Crystal & Symmetry & Method & Remark & Result \\
\hline
GdIn$_3$ & Pm-3m & PET-OMat (a learned potential that was trained on PBE), at its own relaxed structure and not DFT's & - & volume 26 Å³/atom \\
Pm-3m NbIr$_3$(111)/Cmc2$_1$ Zn$_2$PN$_3$(100) interface & - & r²SCAN+rVV10 & this method failed a lab check: work of separation & work of separation 2.22 J/m² \\